Simulation summary

Compound & Symmetry & Theory & m_e* [m_0] \\
\hline
CsCe2Cl6 & P-31m, #162 & r2SCAN+U & 8.80 \\
Cs2LaCeSe4 & P-3m1, #164 & r2SCAN+rVV10 & 6.20 \\